[r²SCAN] PtTiO4 (space group #109): conventional cell volume (Z = 4) = 256.8 Å³
[optB86b-vdW] BaAg2As2 (space group I4/mmm): cell volume V (Z = 2) = 232.7 Å³
[r²SCAN] LaAgGa2Al (space group #119): cell volume (10 atoms) = 204.5 Å³
[r2SCAN+rVV10] K2CeF6 (space group #189): cell volume V = 133.6 Å³, number of formula units Z = 1
[r²SCAN] LaPd2PtB (space group #99): unit cell volume (5 atoms) = 83.75 Å³
[HISS] Ag2Ga2SSe3 (space group C2): cell volume = 381.7 Å³, number of formula units Z = 2, volume per atom = 23.86 Å³
[vdW-DF-C09] Mg2CdI6 (space group C2/m): volume of the conventional unit cell = 611.4 Å³, number of atoms in the cell = 18
[PET-OMAD-S+D3(BJ) (machine-learned potential)] Hg3Bi2S2Cl8 (space group #12): unit cell volume (Z = 2) = 753.7 Å³
[HSE] Zn5Sc3 (space group Cmmm): volume of the unit cell = 286.0 Å³, number of formula units Z = 2
[PET-OMat-S (machine-learned potential)] LiCuS (space group #187): conventional cell volume (Z = 1) = 46.72 Å³
[PET-OMAD-S (machine-learned potential)] SrIn2Bi (space group Pmmn) (remark: doubtful: it relaxed to a cell whose proportions differ from the given one's by over 8%): cell volume V = 242.4 Å³, number of formula units Z = 2
[GGA-PBEsol] PbSnSeS (space group #12): volume of the unit cell (Z = 4) = 414.9 Å³